First-principles data

Calculations on TaW3Mo4 (space group Pmmm) with PET-OMat-S (machine-learned potential) yield a unit cell volume (Z = 1) of 129.5 Å³ and a volume per atom of 16.19 Å³.
With rSCAN, we obtain for In$_{3}$NP$_{2}$ (space group P3m1) a unit cell volume (6 atoms) of 132.5 Å³ and a volume per atom of 22.08 Å³.
Calculations on In3BAs4 (space group Pmm2) with r2SCAN meta-GGA yield a unit cell volume of 193.8 Å³, a number of atoms in the cell of 8 and a volume per atom of 24.22 Å³.
With revPBE, we obtain for alpha-AuTi a unit cell volume of 69.88 Å³, a number of formula units Z of 2 and a volume per atom of 17.47 Å³.
With PET-MAD-S 1.6 (machine-learned potential), we obtain for NiBaBr$_{6}$ (space group R$\bar{3}$m) a unit cell volume (hexagonal axes, 24 atoms) of 693.1 Å³.
Calculations on TiFe3CoAu (space group R3m) with EAM (force field) yield a unit cell volume (hexagonal axes) of 238.1 Å³, a number of formula units Z of 3 and a volume per atom of 13.23 Å³.
Calculations on GaNdO$_{3}$ (space group Pnma) with r2SCAN meta-GGA yield a unit cell volume (20 atoms) of 231.4 Å³.
Calculations on Al2Cu2SeSTe2 (space group C2) with PET-OMat-S (machine-learned potential) yield a unit cell volume of 384.0 Å³, a number of formula units Z of 2 and a volume per atom of 24.00 Å³.
With r²SCAN+rVV10, we obtain for CdMg$_{2}$Sb$_{2}$ (space group Cm) a unit cell volume of 526.4 Å³, a number of formula units Z of 4 and a volume per atom of 26.32 Å³.
Calculations on Ru$_{2}$ScP$_{2}$ (space group I4/mmm) with r2SCAN meta-GGA yield a unit cell volume (10 atoms) of 146.8 Å³ and a volume per atom of 14.68 Å³.
Calculations on C15 Cr$_{2}$Nb (space group Fd$\bar{3}$m) with DFT-LDA yield a unit cell volume (24 atoms) of 317.2 Å³ and a volume per atom of 13.22 Å³.
Calculations on wurtzite GaN (space group P63mc) with GGA-PBE yield a unit cell volume (Z = 2) of 48.65 Å³ and a volume per atom of 12.16 Å³.
With PET-OMat-S (machine-learned potential), we obtain for SnPbSeTe (space group P4mm) a unit cell volume (8 atoms) of 256.3 Å³.
With GGA-PBEsol, we obtain for Zr$_{2}$Hf$_{2}$C$_{3}$N (space group R$\bar{3}$m) a unit cell volume (hexagonal axes, 24 atoms) of 295.0 Å³.
Calculations on GeC (space group P6$_{3}$/mmc) with PBE+D3(BJ) yield a unit cell volume of 70.84 Å³, a number of formula units Z of 2 and a volume per atom of 17.71 Å³.
Calculations on In$_{2}$Ru (space group P4/mmm) with HSE06 hybrid DFT yield a unit cell volume (3 atoms) of 62.70 Å³.
With r²SCAN+rVV10, we obtain for RhGa3P2 (space group I-4m2) a unit cell volume (156 atoms) of 2858 Å³ and a volume per atom of 18.32 Å³.
With vdW-DF2, we obtain for Sn$_{4}$Ag$_{3}$Rh (space group P2/m) a unit cell volume (Z = 1) of 211.9 Å³.
Calculations on Ru$_{3}$Ti$_{2}$LiSi$_{3}$ (space group Amm2) with GGA-PBEsol yield a unit cell volume (Z = 2) of 242.8 Å³ and a volume per atom of 13.49 Å³.
With HSE06 hybrid DFT, we obtain for TiHf$_{2}$SiGe (space group Cm) a unit cell volume (20 atoms) of 355.9 Å³ and a volume per atom of 17.80 Å³.
With r²SCAN+rVV10, we obtain for Cs$_{3}$SO$_{4}$H (space group P$\bar{4}$3m) a unit cell volume (Z = 1) of 206.7 Å³.
With PET-MAD-S 1.6 (machine-learned potential), we obtain for cubic BiLi$_{3}$ (space group Fm$\bar{3}$m) a unit cell volume of 299.9 Å³ and a number of atoms in the cell of 16.
With MACE-MPA-0 (machine-learned potential), we obtain for NiMn (space group P$\bar{6}$m2) (remark: not the ground state) a unit cell volume of 21.94 Å³, a number of atoms in the cell of 2 and a volume per atom of 10.97 Å³.
Calculations on langasite-type TaGa$_{3}$Sr$_{3}$Si$_{2}$O$_{14}$ with r²SCANh yield a unit cell volume (23 atoms) of 301.5 Å³ and a volume per atom of 13.11 Å³.
Calculations on HgZnS2 (space group P3m1) with PET-OMAD-S (machine-learned potential) yield a unit cell volume of 88.36 Å³, a number of atoms in the cell of 4 and a volume per atom of 22.09 Å³.
With MACE-MPA-0 (machine-learned potential), we obtain for AgHZnP$_{2}$O$_{7}$ (space group P$\bar{1}$) a unit cell volume of 289.1 Å³ and a number of atoms in the cell of 24.
With GGA-PBEsol, we obtain for SnPd$_{5}$Ge$_{2}$ (space group I4/mcm) a unit cell volume (32 atoms) of 494.4 Å³.
With r2SCAN meta-GGA, we obtain for CaBa$_{3}$GeN$_{4}$ (space group P2$_{1}$3) a unit cell volume of 808.2 Å³ and a number of formula units Z of 4.
With HISS, we obtain for Co$_{3}$PdSiGe$_{3}$ (space group Cm) a unit cell volume of 208.8 Å³ and a number of formula units Z of 2.
Calculations on SnZrSrBaO$_{6}$ (space group Pmmm) with GGA-PBEsol yield a unit cell volume of 140.4 Å³ and a number of atoms in the cell of 10.
With GGA-PBEsol, we obtain for ScGaO3 (space group Pnma) a unit cell volume (Z = 4) of 200.4 Å³ and a volume per atom of 10.02 Å³.
Calculations on Hf2Ni3Si4 (space group Cmce) with GGA-PBEsol yield a unit cell volume (Z = 4) of 473.6 Å³.